First-principles data

* baddeleyite (zirconium oxide), substitutional Mg impurity at the Zr site paired with a substitutional N impurity at the O site (MgZr–NO): r²SCAN (remark: Mg_Zr–N_O(+5) has rearranged away from the named sites; Mg_Zr–N_O(+5) may not be converged) E_bind for Mg_Zr (q = 0) + N_O (q = +5) ⇌ (Mg_Zr–N_O) (q = +5) (energy released on pairing) 2.97 eV
* beta-gallia, interstitial H atom paired with an O self-interstitial (Hᵢ–Oᵢ): HSE E_bind for Fermi level at the host's own trapped hole's level (energy released on pairing) -0.24 eV, E_bind for EF = Ev + Eg/2 (energy released on pairing) 0.32 eV, E_bind for n-type limit, EF = Ec (energy released on pairing) 1.79 eV
* indium gallium zinc oxide (P2/m, no. 10), substitutional Sn impurity at the In site paired with the In vacancy (SnIn–VIn), an ordered alloy: HSE (remark: Sn_In–v_In(+2) can rearrange into a lower defect; the host may rearrange around Sn_In–v_In(+2); a lower state of Sn_In–v_In(+2) may be missing; the host may rearrange around v_In(0)) E_bind for Sn_In (q = +1) + V_In (q = 0) + h⁺ ⇌ (Sn_In–V_In) (q = +2) (energy released on pairing) 0.77 eV
* HfZrO4 (Pc), Ga on Hf's site next to Sc on Hf's site, an ordered alloy: r²SCAN (remark: the host may rearrange around Ga_Hf–Sc_Hf(0)) E_bind for Ga_Hf (q = 0) + Sc_Hf (q = 0) ⇌ (Ga_Hf–Sc_Hf) (q = 0) (energy released on pairing) 0.47 eV
* monoclinic HfO2 (P21/c), C on O's site next to Y on Hf's site: HSE (remark: C_O–Y_Hf(+5) has rearranged away from the named sites; C_O–Y_Hf(+5) may not be converged; the host may rearrange around C_O(+6); C_O(+6) may not be converged) E_bind for C_O (q = +6) + Y_Hf (q = -1) ⇌ (C_O–Y_Hf) (q = +5) (energy released on pairing) 1.55 eV
* α-quartz germanium oxide (P3₁21, no. 152), substitutional N impurity at the O site paired with a substitutional N impurity at the O site (NO–NO): HSE (remark: the host may rearrange around N_O–N_O(+2)) E_bind for N_O (q = +1) + N_O (q = +1) ⇌ (N_O–N_O) (q = +2) (energy released on pairing) 3.16 eV
* wurtzite aluminium nitride (P6₃mc, no. 186), substitutional S impurity at the N site paired with the N vacancy (SN–VN): HSE (remark: S_N–v_N(+4) may not be converged) E_bind for p-type limit, EF = Ev (energy released on pairing) -1.25 eV
* α-aluminium oxide, substitutional C impurity at the Al site paired with the Al vacancy (CAl–VAl): HSE (remark: C_Al–v_Al(-5) may not be converged; the host may rearrange around C_Al(-2); v_Al can rearrange into a lower defect) E_bind for C_Al (q = -2) + V_Al (q = -3) ⇌ (C_Al–V_Al) (q = -5) (energy released on pairing) -1.26 eV
* wurtzite GaN (P63mc), In on Ga's site next to P on N's site: HSE E_bind for In_Ga (q = 0) + P_N (q = +1) + h⁺ ⇌ (In_Ga–P_N) (q = +2) (energy released on pairing) -0.07 eV, E_bind for In_Ga (q = 0) + P_N (q = +1) ⇌ (In_Ga–P_N) (q = +1) (energy released on pairing) -0.14 eV, E_bind for In_Ga (q = 0) + P_N (q = 0) ⇌ (In_Ga–P_N) (q = 0) (energy released on pairing) -0.23 eV